First-principles data

At the r2SCAN with HSE06 band edges level, Mg_Cu in chalcopyrite copper aluminium disulphide [I-42d] (at the defect's most favorable μ limit) shows an E_form (EF at midgap) of 0.81 eV. According to r2SCAN with HSE06 band edges, N_O in zircon-type yttrium vanadate (at the defect's most favorable μ limit) (remark: further charges may be stable) has an E_form (EF at midgap) of 2.92 eV. At the r2SCAN with HSE06 band edges level, Hᵢ in A-type lanthanum(III) oxide (at the defect's most favorable μ limit) (remark: further charges may be stable) shows an E_form (EF at midgap) of 0.92 eV. According to r2SCAN+rVV10 with HSE06 band edges, V on W's site in 3R-WS2 [R3m] (in the growth that favours it most) has an E_form (EF at midgap) of -0.51 eV. According to r2SCAN with HSE06 band edges, V_Sr in N3 Sr2 Ta1 [C2/c] (Wyckoff site 8f, x = 0.24, y = 0.2, z = 0.86, optimal growth conditions for forming this defect) (remark: further charges may be stable) has an E_form (EF at midgap) of 2.29 eV. According to r2SCAN with HSE06 band edges, Tl on Pb's site in Pb5Zr4TiO15 [Cm] (site 2a at -0.0 0 0.8, in the growth that favours it most) (remark: further charges may be stable) has an E_form (EF at midgap) of -0.20 eV. According to r2SCAN with HSE06 band edges, O on N's site in Zn2TaN3 [Cmc21] (site 8b at 0.16 0.17 0.38, in equilibrium with the phases into which the crystal would decompose) has an E_form (EF at midgap) of 0.09 eV. At the r2SCAN+rVV10 with HSE06 band edges level, Hᵢ in chalcopyrite ZnSiSb₂ (at the defect's most favorable μ limit) shows an E_form (EF at midgap) of 1.42 eV. At the r2SCAN+rVV10 with HSE06 band edges level, Mg_Zn in ordered Mg₀.₅Zn₀.₅Se [I-42d] (at the defect's most favorable μ limit) shows an E_form (EF at midgap) of 0.02 eV. At the r2SCAN with HSE06 band edges level, Se_P in Ba1 Cu1 P3 Si2 [P2₁/m] (Wyckoff 4f, x = 0.38, y = 0.55, z = 0.25, most favourable chemical potentials for this defect) (remark: further charges may be stable) shows an E_form (EF at midgap) of 1.66 eV. According to r2SCAN with HSE06 band edges, a Tb-on-Ag substitution in β-silver aluminum oxide (in equilibrium with the phases into which the crystal would decompose) (remark: further charges may be stable) has an E_form (EF at midgap) of 1.69 eV. According to r2SCAN with HSE06 band edges, Mg_Tb in Cu3 Sb4 Tb3 [I-43d] (at the defect's most favorable μ limit) has an E_form (EF at midgap) of 0.67 eV. At the r2SCAN with HSE06 band edges level, P_As in ordered CdSiAs₀.₅P₁.₅ [C2] (at the defect's most favorable μ limit) shows an E_form (EF at midgap) of -0.02 eV. At the r2SCAN with HSE06 band edges level, F_O in cubic barium metastannate (at the defect's most favorable μ limit) (remark: further charges may be stable) shows an E_form (EF at midgap) of -0.83 eV. According to r2SCAN with HSE06 band edges, Cl on O's site in α-Ga2O3 [R-3c] (in the growth that favours it most) (remark: further charges may be stable) has an E_form (EF at midgap) of 1.73 eV. According to r2SCAN with HSE06 band edges, V_Se in wurtzite-stannite Cu₂HgSiSe₄ (4b site (0.23, 0.16, 0.36), under growth conditions most favorable to the defect) has an E_form (EF at midgap) of 1.14 eV. At the r2SCAN with HSE06 band edges level, interstitial Ge in Y4GeO8 [Pnma] (in the growth that favours it most) (remark: further charges may be stable) shows an E_form (EF at midgap) of 3.35 eV. At the r2SCAN with HSE06 band edges level, Zr_Nd in double perovskite Sr₂NdTaO₆ (at the defect's most favorable μ limit) (remark: further charges may be stable) shows an E_form (EF at midgap) of -1.19 eV. According to r2SCAN with HSE06 band edges, C_P in Cd1 Ga4 P4 S1 [R3m] (under growth conditions most conducive to the defect, on the 3a site at (0, 0, 0.25)) has an E_form (EF at midgap) of 1.04 eV. According to r2SCAN+rVV10 with HSE06 band edges, V_Si in In2 Li2 Se6 Si1 [Cc] (at the defect's most favorable μ limit) (remark: further charges may be stable) has an E_form (EF at midgap) of 1.55 eV. According to r2SCAN with HSE06 band edges, Al on Ge's site in CdZnGe2P4 [I-4] (site 2d at 0 0.5 0.75, in the growth that favours it most) has an E_form (EF at midgap) of 0.03 eV. At the r2SCAN with HSE06 band edges level, F on S's site in SrLa2S2F4 [I4/mmm] (in the growth that favours it most) (remark: further charges may be stable) shows an E_form (EF at midgap) of -0.63 eV. At the r2SCAN with HSE06 band edges level, As_Ge in magnesium germanium diarsenide [I-42d] (at the defect's most favorable μ limit) shows an E_form (EF at midgap) of 1.04 eV. According to r2SCAN with HSE06 band edges, Mg_Li in C1 Cs1 Li1 N2 [P2/c] (at the defect's most favorable μ limit) has an E_form (EF at midgap) of 0.04 eV. According to r2SCAN+rVV10 with HSE06 band edges, V_S in Pt3 Rb2 S4 [Fmmm] (at the defect's most favorable μ limit) has an E_form (EF at midgap) of 1.32 eV. At the r2SCAN+rVV10 with HSE06 band edges level, La_Ba in Ag1 Ba1 Sc1 Se3 [P2₁/m] (at the defect's most favorable μ limit) shows an E_form (EF at midgap) of 0.94 eV. According to r2SCAN+rVV10 with HSE06 band edges, Seᵢ in sphalerite-type cadmium(II) selenide (at the defect's most favorable μ limit) has an E_form (EF at midgap) of 1.48 eV. According to r2SCAN+rVV10 with HSE06 band edges, K_Ba in Ba1 Ca5 Te6 [C2/m] (at the defect's most favorable μ limit) has an E_form (EF at midgap) of -0.37 eV. According to r2SCAN with HSE06 band edges, Ho_Ca in Ag1 Ca1 Sb1 [Pnma] (at the defect's most favorable μ limit) (remark: further charges may be stable) has an E_form (EF at midgap) of 0.86 eV. According to r2SCAN with HSE06 band edges, Scᵢ in N6 Sc1 Y5 [C2/m] (at the defect's most favorable μ limit) (remark: further charges may be stable) has an E_form (EF at midgap) of 2.10 eV. At the r2SCAN with HSE06 band edges level, N_O in alumotantite (aluminum orthotantalate) (Wyckoff 8d, x = 0.23, y = 0.19, z = 0.08, optimal growth conditions for forming this defect) shows an E_form (EF at midgap) of 2.05 eV. At the r2SCAN with HSE06 band edges level, N_P in Cu4 P10 Sn1 [R3m] (9b site (0.16, 0.84, 0.83), under growth conditions most favorable to the defect) shows an E_form (EF at midgap) of 1.63 eV.